First-principles data

formula; symmetry; system; theory; result
TlPt2S3; P-3m1; at 300 K; r2SCAN; "median free path of the heat carriers 18 nm; κ-weighted median phonon speed 1.5 km s⁻¹; median τ of heat-carrying phonons 13 ps"
BaO6PV; P21/c, monoclinic; at a temperature of 300 K; r2SCAN; "median free path of the heat carriers 19 nm; κ-weighted median phonon speed 2.4 km s⁻¹; median τ of heat-carrying phonons 7.3 ps"
LiNdO4Ti; P4/nmm, tetragonal; at a temperature of 300 K; r2SCAN; "median free path of the heat carriers 14 nm; κ-weighted median phonon speed 3.2 km s⁻¹; median τ of heat-carrying phonons 4.9 ps"
Al2CaGe2O8; P-3, trigonal; at a temperature of 600 K; r2SCAN; "median free path of the heat carriers 21 nm; κ-weighted median phonon speed 3.2 km s⁻¹; median τ of heat-carrying phonons 5.2 ps"
Cs2Pd3S4; Fmmm, orthorhombic; at a temperature of 600 K; r²SCAN+rVV10; "median free path of the heat carriers 5.7 nm; κ-weighted median phonon speed 1.7 km s⁻¹; median τ of heat-carrying phonons 3.6 ps"
La2Ti4O11; C2/c; at 600 K; r2SCAN; "median free path of the heat carriers 9.2 nm; κ-weighted median phonon speed 3.1 km s⁻¹; median τ of heat-carrying phonons 3.0 ps"
praseodymium oxytelluride; I4/mmm, tetragonal; at a temperature of 300 K; r2SCAN; "median free path of the heat carriers 17 nm; κ-weighted median phonon speed 2.3 km s⁻¹; median τ of heat-carrying phonons 9.0 ps"
K3PuO4(OH)2·2H2O; P21/c, monoclinic; at a temperature of 300 K; r2SCAN; "median free path of the heat carriers 8.6 nm; κ-weighted median phonon speed 1.8 km s⁻¹"
monoclinic Cu2SiS3; Cc; at 300 K; r2SCAN; "median free path of the heat carriers 120 nm; κ-weighted median phonon speed 2.8 km s⁻¹; median τ of heat-carrying phonons 36 ps"
vanadium(III) chloride; P-1, triclinic; at a temperature of 300 K; r²SCAN+U+rVV10; "median free path of the heat carriers 24 nm; κ-weighted median phonon speed 2.5 km s⁻¹; median τ of heat-carrying phonons 8.2 ps"
CdS5Zn4; P3m1, trigonal; at a temperature of 300 K; r2SCAN; "median free path of the heat carriers 140 nm; κ-weighted median phonon speed 2.3 km s⁻¹; median τ of heat-carrying phonons 60 ps"
PSbSr2Zn; Cmc21, orthorhombic; at a temperature of 300 K; r²SCAN+rVV10; "median free path of the heat carriers 26 nm; κ-weighted median phonon speed 2.1 km s⁻¹; median τ of heat-carrying phonons 12 ps"
vanadium dioxyfluoride; Cc, monoclinic; at a temperature of 600 K; r2SCAN; "median free path of the heat carriers 2.0 nm; κ-weighted median phonon speed 3.2 km s⁻¹; median τ of heat-carrying phonons 0.71 ps"
barium metatantalate; C2/m, monoclinic; at a temperature of 300 K; r2SCAN; "median free path of the heat carriers 21 nm; κ-weighted median phonon speed 2.4 km s⁻¹; median τ of heat-carrying phonons 9.9 ps"
BaGd2Se4; Pnma, orthorhombic; at a temperature of 600 K; r²SCAN+rVV10; "median free path of the heat carriers 12 nm; κ-weighted median phonon speed 1.8 km s⁻¹; median τ of heat-carrying phonons 6.2 ps"
Si(SeO3)2; P21/c; at 300 K; r2SCAN; "median free path of the heat carriers 64 nm; κ-weighted median phonon speed 3.1 km s⁻¹; median τ of heat-carrying phonons 18 ps"